| formula | symmetry | system | method | remark | result |
|---|---|---|---|---|---|
| ordered CuIn0.5Ga0.5TeSe | C2 | - | r2SCAN+rVV10 and r2SCAN | - | square of the largest thickness-shear coupling factor k 0.0 %; maximum e_31,f of a clamped film 0.04 C/m²; maximum harvesting FOM (e_31,f)²/(ε_0ε_r) 0 GPa |
| Ca2HfO4 | Pbam | vacancy on the calcium sublattice | r2SCAN with HSE06 band edges | - | zero-phonon line energy E_ZPL for capture of an electron by the defect with charge -1 4.22 eV; lattice relaxation energy for electron capture by the -1 charge state 1.17 eV; mean phonon energy E_ph for capture of an electron by the -1 charge state 50 meV; lower bound on the electron–phonon coupling strength (Huang–Rhys S) for electron capture at defect charge -1 23.4; classical electron capture barrier for charge state -1 2.00 eV; photoluminescence peak energy for radiative recombination of a conduction-band electron with the defect in charge state -1 3.05 eV |
| C2O5F2 | P4_12_12 | - | r2SCAN+rVV10 | - | computed minimum direct energy gap 5.39 eV |
| scheelite-type gadolinium vanadate | - | calculated at 600 K | r2SCAN | - | κ_L along a 3.6 W/m·K; LTC along the b-axis 3.6 W/m·K; κ_ph ∥ c 2.9 W/m·K |
| Rb2DyErSe4 | P2/m | - | r2SCAN+rVV10 shifted to the HSE06 gap | 4f levels left out | computed absorption onset energy minus bandgap 0.79 eV; lowest photon energy with direct absorption coefficient α_dir ≥ 10 μm⁻¹ 3.58 eV; α_direct at λ = 589 nm 0.00 per μm; limiting efficiency of a 0.5-micrometre-thick solar cell based on the direct absorption spectrum 1.1 % |
| ordered Mg0.25Cd0.25Zn0.5Te | P3m1 | (11-20) surface plane, d_slab = 4.4 Å | vdW-DF2 | doubtful: it includes the strain energy of another functional's geometry | γ_surf 0.2 J/m² |
| CoGa2O4 | Imma | - | r2SCAN+U | - | average cobalt spin moment with its induced spin polarisation included 3 μB |
| BaNbF6 | C2/m | - | r2SCAN | - | Ba 5p orbital occupancy per atom 6.0; normalized first moment of the occupied Ba 5p projected density of states about the VBM -13.44 eV; Nb 4d orbital occupancy per atom 2.5; normalized first moment of the occupied Nb 4d projected density of states about the VBM -5.71 eV; F 2p orbital occupancy per atom 5.6; normalized first moment of the occupied F 2p projected density of states about the VBM -6.52 eV |
| CuV4S8 | F-43m | - | r2SCAN | metallic, and in good metals electrons carry most of the heat | ratio of bulk modulus to shear modulus 3.50; speed of longitudinal sound waves 5.30 km/s; sound velocity v_T (shear mode) 2.41 km/s; mean sound velocity v_m 2.72 km/s; Debye characteristic temperature 312 K; minimal lattice thermal conductivity (k_min) 0.84 W/m·K |
| LaY3Hf4O14 | R-3m | -1.5% biaxial strain in the (0001) plane | HSE06 | - | out-of-plane strain ε_⊥ for the (0001) orientation 1.120 % |
| AgGaO2 | I-42d | - | r2SCAN+rVV10 | - | formation energy -1.4 eV per atom |
| Ti2V2Ru | I4/mmm | - | r2SCAN | - | reflectivity for light of wavelength 450 nm 57 %; reflectivity for light of wavelength 550 nm 57 %; reflectivity for light of wavelength 633 nm 56 %; reflectivity for light of wavelength 650 nm 56 % |
| Ra3GaN3 | P6_3/m | - | r2SCAN+rVV10 | - | nitrogen electric field gradient (V_zz) 3.58 ×10²¹ V/m²; nitrogen electric field gradient (EFG) asymmetry parameter 0.75; magnitude of C_Q(N) 1.77 MHz; highest nuclear quadrupole resonance frequency of nitrogen 1.66 MHz |
| o-lithium manganese(III) oxide | - | - | r2SCAN+U shifted to the HSE06 gap | - | zero-frequency electronic refractive index 2.05; ε_inf 4.22; optical constant n at 589 nm 2.11; birefringence Δn at long wavelengths 0.307; birefringence at 589 nm 0.339; V_d 25 |
| YAg3Cl6 | R-3 | - | r2SCAN+rVV10 shifted to the HSE06 gap | - | zero-frequency electronic refractive index 1.89; ε_inf 3.58; optical constant n at 589 nm 1.93; birefringence Δn at long wavelengths 0.007; birefringence at 589 nm 0.008; V_d 32 |
| In7Sn2Bi3 | P2/m | 119Sn Mössbauer parameters | r2SCAN+rVV10 | - | Sn isomer shift relative to CaSnO3 or SnO2 2.81 mm/s; QS(Sn) -0.79 mm/s; tin electric field gradient (V_zz) 8.29 ×10²¹ V/m²; tin electric field gradient (EFG) asymmetry parameter 0.97 |